Simulation summary

As2 Au2 Cs3 K1 in Pm | r²SCAN+rVV10 | conduction-band density-of-states effective mass 0.42 mₑ | N<sub>c</sub> at 300 K 6.7e+18 cm⁻³ | energy distance from the lowest conduction band to the next 0.69 eV | valence-band hole effective mass 1.8 mₑ | m*<sub>DOS</sub>,h 1.9 mₑ | valence band effective density of states N<sub>v</sub> at 300 K 6.3e+19 cm⁻³
Ag2 Hf1 S3 in Cmce | GW (G0W0 from r²SCAN) | calculated smallest direct gap 2.30 eV | VBM quasiparticle weight Z 0.76 | Z(CBM) 0.77 | calculated E<sub>g</sub>^SOC 1.96 eV | calculated lowest direct bandgap including spin-orbit interaction 2.29 eV
(010)-oriented Cr1 Ti1 V4 surface in C2/m, t<sub>film</sub> = 6.2 Å | PBEsol | work function φ 4.78 eV
Al2 Cr1 Cu1 S8 Ti2 in Cm | r²SCAN | log-log slope of magnetic moment versus volume 0.75 | B 95.4 GPa
AgCd2InS4 in I-42m | r²SCAN+rVV10 | centroid of the Ag-projected phonon DOS 69 cm⁻¹ | centroid of the Cd-projected phonon DOS 98 cm⁻¹ | centroid of the In-projected phonon DOS 126 cm⁻¹ | centroid of the S-projected phonon DOS 252 cm⁻¹
In<sub>0.9</sub>Sn<sub>0.1</sub>O<sub>1.55</sub> glass | r²SCAN+rVV10 (remark: a learned potential made the glass) | Cahill minimum lattice thermal conductivity at 300 K 0.89 W/m-K | κ<sub>min</sub> (Cahill-Pohl, high-T limit) 0.99 W/m-K | P-wave velocity V<sub>P</sub> 4.97 km s⁻¹ | transverse sound velocity 2.48 km s⁻¹
rock-salt SrTe, I<sub>Te</sub>, at the allowed chemical potentials that minimize its formation energy | r²SCAN+rVV10 with HSE06 band edges | formation energy in the +1 charge state with the Fermi level at the valence band maximum -2.41 eV | formation energy in the 0 charge state with the Fermi level at the valence band maximum -0.01 eV
P1 Se4 Y5 in I4/mmm | r²SCAN | light transmittance τ<sub>v</sub> of a 10 nm layer 72 % | width of the hyperbolic frequency range 0.16 eV | mean ε2 over 800–2500 nm (interband only, no Drude term) 9.9
Au1 Nb1 Ti1 in P4/nmm | r²SCAN | mean atomic volume 17.2 A^3/atom
K1 Te8 V5 in C2/m | r²SCAN+rVV10 | density of electronic states at ε<sub>F</sub> 0.38 per eV per atom
Mn1 Pd1 Rh1 Sc1 in F-43m | r²SCAN | total magnetic moment per atom 1.15 μB per atom
Li2 Nb1 S4 Tl1 in I-42m | r²SCAN shifted to the HSE06 gap | ordinary index n<sub>o</sub> at 589 nm (E ⊥ c) 2.88 | refractive index along the c axis at 589 nm 2.68
C1 La1 Mo2 Si2 in P4/mmm | r²SCAN | total magnetic moment per atom 0.00 μB per atom
MgMnO<sub>3</sub> ilmenite | r²SCAN+U | electron effective mass in the ab plane 4.4 mₑ | conduction-band effective mass along c 4.3 mₑ
Hf<sub>2</sub>InC MAX phase | phonons alone in r²SCAN, at 300 K | electron mean free path λ at 300 K (r2SCAN) 16.2 nm
In2Si2O7 in C2/m, -1% uniaxial strain along [001] | HSE06 | lowest optical phonon frequency at Γ (imaginary shown as negative) 109.6 cm⁻¹
Bi1 Ge2 Rh5 Y2 in P4/mbm | r²SCAN | density of electronic states at ε<sub>F</sub> 0.66 per eV per atom
In2 Ir2 Sr3 in Pbcm | r²SCAN | electronic density of states N(E<sub>F</sub>) with SO coupling 0.44 per eV per atom
Ti2Co2BiSb in Pm | r²SCAN | effective mass of holes in the b direction 0.91 mₑ | hole effective mass at 11° from the a* axis 1.2 mₑ | hole effective mass at 11° from the c axis 1.6 mₑ
La2Cr2C2N in C2/m | r²SCAN | total magnetic moment per atom 0.00 μB per atom
Au1 Ge4 Ni3 Y2 in P-4m2 | r²SCAN | E<sub>form</sub> -0.67 eV atom⁻¹
As1 B4 P2 Sb1 in Pm, [010]–[001] shear strain: +1.5% | HSE06 | average electron effective mass 0.30 mₑ
Fe2TiSi in Fm-3m | r²SCAN | total magnetic moment per atom 0.00 μB per atom
Co2 Ga1 La6 in Immm | r²SCAN | Drude plasma energy ħΩ_p 1.91 eV | RMS Fermi velocity 2.04 ×10⁵ m/s | product of electrical resistivity ρ and carrier mean free path λ 30.8 ×10⁻¹⁶ Ω m² | min. plasma freq. 1.68 eV | highest plasma frequency ω<sub>p</sub> in any direction 2.10 eV | ρλ along the most favorable axis 26.4 ×10⁻¹⁶ Ω m²